DFT results

Compound & Space group & Theory & Result \\
\hline
PtAg3 & Pmmm & PET-MAD-S 1.6 (machine-learned potential) & volume of the unit cell 67.05 Å³; number of formula units Z 1 \\
α-cristobalite-like CO2 & No. 92 & WC & cell volume 90.54 Å³; number of formula units Z 4; volume per atom 7.545 Å³ \\
CuInSnTeSe3 & P1 & PET-OMat-S (machine-learned potential) & volume of the unit cell (7 atoms) 203.8 Å³ \\
Sr2MoO4 & No. 69 & r²SCAN & unit cell volume (28 atoms) 394.0 Å³ \\
W2Cr & I4/mmm & GGA-PBEsol & unit-cell volume (Z = 2) 85.54 Å³ \\
CoPd2Pt5 & Fmmm & r²SCAN & unit cell volume 473.6 Å³; number of formula units Z 4; volume per atom 14.80 Å³ \\
BaPtSn & No. 198 & GGA-PBEsol & volume of the conventional unit cell (Z = 4) 354.7 Å³ \\
CdZn3Se3Te & No. 156 & SevenNet-0 (machine-learned potential) & cell volume 211.8 Å³; number of formula units Z 1 \\
Ti4Ga2Sn5Ge & Cm & r²SCAN & unit-cell volume 459.3 Å³; number of formula units Z 2 \\
NaLiPt2Zn4 & No. 123 & r²SCAN & cell volume V 116.3 Å³; number of atoms in the cell 8 \\
Zr3Ir7Si4 & No. 12 & r²SCAN & volume of the conventional unit cell 429.5 Å³; number of formula units Z 2 \\
Ti8Pt7Al15 & No. 44 & r²SCAN & unit cell volume (Z = 2) 923.4 Å³; volume per atom 15.39 Å³ \\
K4SrBr6 & R-3c & r2SCAN+rVV10 & volume of the conventional unit cell (hexagonal axes) 2294 Å³; number of formula units Z 6 \\
Sr3Y2Sb4 & No. 15 & r²SCAN & unit cell volume (72 atoms) 2349 Å³; volume per atom 32.62 Å³ \\
Tl2MoO4 & No. 12 & r2SCAN+rVV10 & cell volume V (Z = 4) 527.0 Å³; volume per atom 18.82 Å³ \\
Mg3VI8 & R-3m & r2SCAN+U+rVV10 & unit cell volume (hexagonal axes) 1222 Å³; number of formula units Z 3 \\